Computed values

LiCuAs2 (Pna2_1, No. 33) | HSE06 | net moment per formula unit: 0.00 μB
V3ReOs (R3m) | r2SCAN | net moment per formula unit: 0.00 μB